Calculated properties

PBEsol predicts that AlB5N6 [P3m1] ((10-10) plane strained biaxially by -2.4%) has an energy relative to the unstrained cell of 23.20 meV/atom and a mean in-plane stress, positive in tension of -23.28 GPa.

r2SCAN gives PuCrIn2O8 [Cmmm] an energy above hull of 116 meV/atom, a cohesive energy of 4.98 eV/atom, a density of 7.35 g/cm³ and a formation energy with spin-orbit coupling of -2.159 eV/atom.

PBEsol predicts that AuAgNi2 [P2/m] has a net moment of 0.18 μB/atom.

r2SCAN gives Na3GdP2O8 [P-1] a field gradient Vzz (Gd) of -10.6 ×10²¹ V/m², a field gradient's asymmetry (Gd) of 0.88, a quadrupole coupling size (Gd) of 326 MHz and a highest NQR line (Gd) of 183 MHz.

r2SCAN predicts that Zr2Hf [P6/mmm] has a shear modulus of 59.7 GPa, a Young's modulus of 150 GPa, a Poisson ratio of 0.26, a density of 8.82 g/cm³, a hydrostatic bulk modulus of 103 GPa and a universal anisotropy index of 0.27.

r2SCAN predicts that Al3ZnLa3Ge2 [P-62m] has a resistivity times mean free path along worst axis of 53.8 ×10⁻¹⁶ Ω m².

r2SCAN predicts that BeZn2MgO4 [I-42m] (600 K) has a lattice thermal conductivity within one 100 nm grain (a) of 9.3 W/(m K), a lattice thermal conductivity within one 100 nm grain (b) of 9.3 W/(m K) and a lattice thermal conductivity within one 100 nm grain (c) of 7.1 W/(m K).

r2SCAN+rVV10 gives the (001) facet of ZnCd2Hg2Se5 [I-4m2] (outermost layer half a layer of Hg, subsurface Se and Hg, from the bulk band edges) a surface ionization energy of 5.38 eV.